DFT results

When Hf2Co3Ni4 intermetallic (#12) is calculated with DFT (PBEsol) (remark: other calculations of this phase find no net moment), the magnetic moment is 2.67 μB per formula unit.
When Li2LuAg intermetallic (#225) is calculated with r2SCAN meta-GGA, the magnetic moment is 0.8 μB per formula unit.
When LiAlV4O6 (lithium aluminum vanadium oxide) (#10) is calculated with r2SCAN+U, the magnetic moment is 0.00 μB per formula unit.
When Hf5Pb2B8 (hafnium lead boride) (#12) is calculated with r2SCAN meta-GGA, the magnetic moment is 0.00 μB per formula unit.
When Ba3InAs3 (barium indium arsenide) (#62) is calculated with r2SCAN+rVV10, the magnetic moment is 0.00 μB per formula unit.
We ran BEEF-vdW on Ni6CoPt intermetallic (#187) and found that its magnetic moment is 5.91 μB per formula unit.
When C11H23FeN2SSi2 (P-1) is calculated with r2SCAN+rVV10, the magnetic moment is 0.00 μB per formula unit.
We ran r2SCAN meta-GGA on TiVGe (titanium vanadium germanide) (#129) and found that its magnetic moment is 0.00 μB per formula unit.
When Pt2Zn2SnSb (platinum zinc tin antimonide) (#115) is calculated with r2SCAN+rVV10, the magnetic moment is 0.00 μB per formula unit.
When MnCr2Se6 (manganese chromium selenide) (#12) is calculated with r2SCAN+rVV10, the magnetic moment is 7.58 μB per formula unit.
When Sr2ZrMnO6 (P4/mmm) is calculated with DFT (PBE) (remark: not the ground state), the magnetic moment is 3.02 μB per formula unit.
We ran WC on Heusler Co2MnSi and found that its magnetic moment is 5.0 μB per formula unit.
When LiTlMg2Te3 (lithium thallium magnesium telluride) (#156) is calculated with r2SCAN+rVV10, the magnetic moment is 0.00 μB per formula unit.
We ran r2SCAN meta-GGA on Sc3AsS2 (#71) and found that its magnetic moment is 0.00 μB per formula unit.
We ran r2SCAN+rVV10 on Zn2Al4Cr6Te15 (P31m) (remark: the magnetic order is undecided) and found that its magnetic moment is 22.00 μB per formula unit.
We ran r2SCAN+SOC on MgMnCo2 intermetallic (#123) (remark: another spin order may be lower) and found that its magnetic moment is 4.11 μB per formula unit.